Computed values

| crystal | space group | system | method | result |
|---|---|---|---|---|
| YScGe2 | Amm2 | - | PBEsol | min. optical phonon freq. at Γ (imag. as negative) 112.0 cm-1 |
| ordered Cd0.25Zn0.75Se | R3m | +2.4% (11-20) biaxial strain, out-of-plane dimension fixed | Stillinger-Weber (force field) | min. optical phonon freq. at Γ (imag. as negative) 51.93 cm-1 |
| ordered Ta0.5Nb0.5Cr2 | F-43m | fixed HfNbCr4 cell | HSE06 | min. optical phonon freq. at Γ (imag. as negative) 157.1 cm-1 |
| CsTlLi2Br4 | I-42m | - | SOGGA | min. optical phonon freq. at Γ (imag. as negative) 29.55 cm-1 |
| ordered Sn0.5Ge0.5 | C2/m | 8 GPa | r²SCAN | min. optical phonon freq. at Γ (imag. as negative) 33.76 cm-1 |
| ordered InP0.25As0.25Sb0.5 | I-4 | - | PBEsol | min. optical phonon freq. at Γ (imag. as negative) 43.33 cm-1; Tr(κ_L)/3 at 300 K 10.71 W/m·K; lattice contribution to the thermal conductivity normal to the c axis at 300 K 10.80 W/m·K; c-axis component of the lattice thermal conductivity tensor at 300 K 10.51 W/m·K; Tr(κ_L)/3 at 300 K with zero isotopic mass variance 10.73 W/m·K |
| Cd4Hg2STe5 | P3m1 | - | r²SCAN | min. optical phonon freq. at Γ (imag. as negative) 13.44 cm-1 |
| Eu2PdCuP2 | P-6m2 | - | PBEsol | min. optical phonon freq. at Γ (imag. as negative) 78.15 cm-1 |